First-principles data

Task: estimate the DFT-PBEsol result for Ni1 O1 [P4_2/mmc, #131].
Answer: unit cell volume 38.40 Å³ and number of formula units Z 2

Task: estimate the DFT-r2SCAN result for Co1 Li8 N3 [C2/m, #12].
Answer: unit cell volume 257.8 Å³ and number of atoms in the cell 24

Task: estimate the DFT (LDA) result for Cu5 Sn1 [F-43m, #216].
Answer: volume of the unit cell (24 atoms) 305.3 Å³ and volume per atom 12.72 Å³

Q: What does DFT (LDA) give for CdP2 [I4122]?
A: The unit cell volume is 250.9 Å³, the number of formula units Z is 4 and the volume per atom is 20.91 Å³.

Q: What does DFT-PBE give for Cu2 K2 S4 Zr1 [P4_2/mcm, #132]?
A: The volume of the unit cell (Z = 2) is 429.7 Å³.

Task: estimate the DFT-r2SCAN result for ScFeC [P42/mmc].
Answer: unit cell volume 81.06 Å³ and number of atoms in the cell 6

Task: estimate the DFT-HSE06 result for Ca1 Cd3 [Pm-3m, #221].
Answer: unit-cell volume 101.8 Å³ and number of atoms in the cell 4

Q: What does PET-MAD-S 1.6 (machine-learned potential) give for Br6 Cs2 Ge1 Pb1 [P4/mmm, #123]?
A: The volume of the conventional unit cell (20 atoms) is 763.6 Å³.

Q: What does DFT-r2SCAN give for In1 Pb2 Se4 Tl1 [C2/m, #12]?
A: The volume of the conventional unit cell is 462.9 Å³ and the number of formula units Z is 2.

Q: What does MS2 give for Cl5 K1 Pb2 [P2_1/c, #14] (remark: it relaxed far from the starting structure)?
A: The unit cell volume is 881.6 Å³ and the number of atoms in the cell is 32.

Task: estimate the DFT-r2SCAN result for As4 Au1 Zr2 [P-4m2, #115].
Answer: volume of the conventional unit cell (7 atoms) 137.3 Å³ and volume per atom 19.61 Å³

Task: estimate the r2SCAN+U result for Cs1 Mo1 O8 S2 [P-3, #147].
Answer: volume of the unit cell 190.9 Å³ and number of formula units Z 1

Task: estimate the vdW-DF2 result for K2MgHfTe4 [I-42m].
Answer: unit cell volume (16 atoms) 602.6 Å³

Task: estimate the PET-OMat-S (machine-learned potential) result for Hf4 Mn1 [Ibam, #72].
Answer: cell volume 411.0 Å³ and number of atoms in the cell 20

Q: What does DFT-r2SCAN give for Pt2 Si3 [P6_3/mmc, #194]?
A: The volume of the conventional unit cell (Z = 2) is 159.0 Å³.

Q: What does DFT-r2SCAN give for Zn3P2 [P-3m1]?
A: The conventional cell volume is 82.85 Å³ and the number of atoms in the cell is 5.

Task: estimate the DFT-r2SCAN result for Ba4 Li1 O12 Pu3 [C2/m, #12].
Answer: unit cell volume 645.2 Å³ and number of formula units Z 2

Q: What does DFT-PBEsol give for O6 Pb2 Sn1 Zr1 [Pmm2, #25]?
A: The cell volume V (Z = 1) is 140.8 Å³ and the volume per atom is 14.08 Å³.

Q: What does GFN1-xTB (tight binding) give for As1 In3 P2 [C222, #21]?
A: The cell volume V is 648.5 Å³ and the number of formula units Z is 4.

Task: estimate the DFT-r2SCAN result for Co3 Ir1 S8 Zn2 [P4_332, #212].
Answer: unit cell volume (56 atoms) 908.9 Å³ and volume per atom 16.23 Å³

Q: What does r2SCAN+U+rVV10 give for Cl5 Co1 Ti1 [C2/m, #12]?
A: The cell volume (28 atoms) is 635.6 Å³ and the volume per atom is 22.70 Å³.

Task: estimate the r2SCAN+U result for Cr1 I4 Mn1 [P2/c, #13].
Answer: cell volume V 430.8 Å³ and number of formula units Z 2

Task: estimate the DFT-r2SCAN result for Ba4 Ni1 O12 Re2 [R3m, #160].
Answer: volume of the conventional unit cell (hexagonal axes) 808.3 Å³ and number of formula units Z 3

Task: estimate the DFT-r2SCAN result for Ru5 Sr1 Ta4 [P4/mmm, #123].
Answer: cell volume V 172.8 Å³ and number of formula units Z 1

Q: What does DFT-HSE06 give for KCN [R-3m]?
A: The conventional cell volume (hexagonal axes) is 359.8 Å³ and the number of formula units Z is 6.

Task: estimate the r2SCAN+SOC result for Ga1 Re1 [P2_13, #198].
Answer: cell volume V 116.9 Å³ and number of formula units Z 4

Task: estimate the DFT-r2SCAN result for S1 Te3 Zr4 [Pm, #6].
Answer: unit cell volume 186.3 Å³ and number of formula units Z 1

Q: What does DFT-r2SCAN give for Co1 Ni3 Si4 Ti4 [Pm, #6]?
A: The conventional cell volume (Z = 1) is 155.1 Å³.

Task: estimate the DFT-r2SCAN result for Cu4 Li5 P6 [Immm, #71].
Answer: unit-cell volume 421.8 Å³ and number of formula units Z 2

Task: estimate the r2SCAN+U result for Cu2 O5 Pr2 [Pbam, #55].
Answer: cell volume (Z = 2) 220.5 Å³

Q: What does r2SCAN+rVV10 give for K1 Na1 Rb1 [Imma, #74]?
A: The cell volume V (12 atoms) is 803.5 Å³.

Task: estimate the DFT-r2SCAN result for MnAsSiO [Pmma] (remark: not the ground state; doubtful: it relaxed to a cell whose proportions differ from the given one's by over 8%).
Answer: cell volume 119.1 Å³ and number of atoms in the cell 8